[PET-OMat-S (machine-learned potential)] CaLaPtCu (space group P3m1): lowest optical phonon at the zone centre (negative if imaginary) = 68.74 cm⁻¹
[r²SCAN+rVV10] monoclinic Bi9Sb (space group Cm, No. 8): states at Fermi level with spin-orbit coupling = 0.03 per eV per atom
[r²SCAN+U] CaFeO2Cl (space group C2/m), at 600 K: frequency below which heat is carried (50%) = 68 cm-1, frequency below which heat is carried (90%) = 270 cm-1
[r²SCAN] tetragonal C2NOSc4 (space group I-4m2, No. 119): permittivity at 633 nm (ε1) = 3.0, permittivity at 633 nm (ε2) = 6.6
[r²SCAN] Ni2HfGa (space group P63/mmc): states at the Fermi level per eV per atom of its element (Ni 3d) = 0.37, states at the Fermi level per eV per atom of its element (Hf 5d) = 0.68, states at the Fermi level per eV per atom of its element (Ga 4s) = 0.022, states at the Fermi level per eV per atom of its element (Ga 4p) = 0.53
[r²SCAN+U] tetragonal BaCoCuO5Y (space group P4mm, No. 99): mean on site force constant (Ba) = 103 N/m, mean on site force constant (Y) = 178 N/m, mean on site force constant (Cu) = 225 N/m, mean on site force constant (Co) = 298 N/m, mean on site force constant (O) = 154 N/m
[HSE06] cubic AlF6Fr3 (space group Fm-3m, No. 225): calculated band gap = 7.75 eV
[r²SCAN + SOC] Li2MgSi (space group P-43m) (remark: The undoped crystal's own electrons and holes change the coefficient by 10 μV/K or more up to 10¹⁹ per cm³ at 600 K and up to 10²⁰ at 900 K, and the second set's often at heavier doping and lower temperature too. Those values hang on the gap, and on giving electrons and holes the same relaxation time. r2SCAN usually makes a gap too narrow. HSE06 gives these bands a gap of 0.49 eV): undoped Seebeck coefficient (300 K) = 243 μV/K, undoped Seebeck coefficient (600 K) = 125 μV/K, undoped Seebeck coefficient (900 K) = 87 μV/K
[MS2] trigonal GaHSiSr (space group P3m1, No. 156), under biaxial strain of +2.4% in the (10-10) plane, other dimensions fixed: energy relative to the unstrained cell = 7.912 meV/atom, mean in-plane stress, positive in tension = 2.862 GPa
[r²SCAN] TiO2(B) (space group C2/m), -0.5% uniaxial strain along [100]: calculated smallest direct gap = 3.401 eV; vs measured: unstrained TiO2 (anatase, I41/amd): smallest direct gap = 3.5 eV
[r²SCAN] BiAuOTe (space group P4/nmm), (001) surface, ending in half a plane of Au over Te: outer atoms move out from slab middle (Au) = -1.61 Å
[r²SCAN] B4C (space group Cm): hole mass (at 13° from the normal to the bc plane) = 0.37 m_e, hole mass (along b) = 0.59 m_e, hole mass (at 13° from c) = 1.3 m_e
[r²SCAN+rVV10] monoclinic BrCl4Rb5 (space group C2/m, No. 12): energy of formation = -2.21 eV/atom
[r²SCAN] rhombohedral CaGe2Mg2Pd2 (space group R-3m, No. 166): width of hyperbolic range = 0.00 eV, mean interband ε2 from 800 to 2500 nm = 26
[r²SCAN with HSE06 band edges] trigonal BiO6SbSn (space group P312, No. 149), substitutional Nb impurity at the Sn site (Nb_Sn) (remark: further charges may be stable): transition level above valence band (+1/0) = 2.48 eV
[r²SCAN+rVV10] La4AsS3 (space group I4/mmm): width of hyperbolic range = 0.00 eV, mean interband ε2 from 800 to 2500 nm = 1.6